DFT results

BEEF-vdW run on Ta₂RuCoSi₂ (No. 166) (remark: doubtful: it includes the strain energy of another functional's geometry) finished: enthalpy of formation = -0.09 eV/atom
HSE06 run on Na3Fe5O9 (C2/c) finished: largest sphere-integrated Fe moment magnitude = 4.03 μ_B, largest sphere-integrated O moment magnitude = 0.12 μ_B